{"formula": "monoclinic Bi2Mg8Te5", "sg": "#5", "case": "carriers: holes", "xc": "a thermal average over PBEsol's bands (fitted to HSE06's, with spin-orbit coupling)", "conductivity effective mass of holes from the HSE06 band structure [m_0]": 1.526}
{"formula": "GaAl3P4", "sg": "P-43m", "xc": "a thermal average over PBEsol's bands (fitted to HSE06's, with spin-orbit coupling)", "conductivity effective mass of holes from the HSE06 band structure [m_0]": 0.645}